Calculated properties

Calculations on BaLa₈ (P3̄) with r²SCAN+rVV10 yield a unit cell volume of 2156 Å³ and a number of atoms in the cell of 54.
Calculations on Pt with SCAN yield a volume of the unit cell of 59.16 Å³ and a number of atoms in the cell of 4.
Calculations on K₂TeO₄ (I4̄2m) with SCAN+rVV10 yield a volume of the conventional unit cell (Z = 2) of 355.7 Å³ and a volume per atom of 25.41 Å³.
Calculations on GePb2C2Sn (P3m1) with LDA yield a cell volume V of 122.8 Å³, a number of formula units Z of 1 and a volume per atom of 20.47 Å³.
With r2SCAN, we obtain for Li₇SbS₆ (R3) a cell volume (hexagonal axes) of 795.1 Å³ and a number of atoms in the cell of 42.
Calculations on KLaTi2O6 (Pmm2) with PBEsol yield a volume of the unit cell of 117.9 Å³ and a number of atoms in the cell of 10.
Calculations on Ti₃CN (P3₁12) with r2SCAN yield a unit-cell volume of 350.4 Å³ and a number of atoms in the cell of 30.
With PBEsol, we obtain for Sn₂SiGe₃ (P3m1) a unit cell volume (Z = 1) of 156.3 Å³.
With PET-OMat-S+D3(BJ) (machine-learned potential), we obtain for Sb₄Se₃S₃ (P2/m) a unit-cell volume of 252.4 Å³ and a number of formula units Z of 1.
Calculations on Ta₂W₂Nb (I4mm) with PBEsol yield a cell volume (10 atoms) of 167.0 Å³ and a volume per atom of 16.70 Å³.
Calculations on Y₆Sb₅Se (C2/m) with PBEsol yield a unit-cell volume of 664.8 Å³ and a number of formula units Z of 2.
Calculations on LaRh2Al (R-3m) with r2SCAN yield a unit-cell volume (hexagonal axes) of 653.0 Å³ and a number of formula units Z of 9.
With r²SCAN+rVV10, we obtain for brucite Mg(OH)₂ (P3̄m1) a volume of the unit cell of 39.20 Å³, a number of formula units Z of 1 and a volume per atom of 7.840 Å³.
With r²SCAN+rVV10, we obtain for Sc3TiMnP5 (P3m1) a unit cell volume (20 atoms) of 345.2 Å³.
Calculations on Sr₂Au₂AsPO₈ (Amm2) with PBEsol yield a unit cell volume (28 atoms) of 407.5 Å³.
With r2SCAN, we obtain for LiCuP (P4/nmm) a volume of the conventional unit cell (Z = 2) of 83.88 Å³.
With PET-OMat-S+D3(BJ) (machine-learned potential), we obtain for CSe₂ (P4₂/mnm) a unit cell volume of 179.8 Å³ and a number of formula units Z of 2.
Calculations on Ag3CuSn2 (Amm2) with PBEsol yield a unit cell volume of 218.2 Å³ and a number of atoms in the cell of 12.
With SevenNet-0 (machine-learned potential), we obtain for Cd₂N (Pbcn) a unit-cell volume (Z = 4) of 205.1 Å³.
With r2SCAN, we obtain for TiIr₂Ge (Fm3̄m) a cell volume of 235.6 Å³ and a number of atoms in the cell of 16.
With r2SCAN, we obtain for Nb₃N₄ (Fd3̄m) a volume of the unit cell (56 atoms) of 676.5 Å³.
With PET-OMAD-S (machine-learned potential), we obtain for hcp Cu a unit cell volume of 22.67 Å³ and a number of atoms in the cell of 2.
With LDA, we obtain for MgCd₂Hg₂S₅ (Imm2) a cell volume V of 482.7 Å³ and a number of formula units Z of 2.
Calculations on Be₄S₃O (P4̄3m) with r2SCAN yield a unit cell volume of 97.94 Å³ and a number of formula units Z of 1.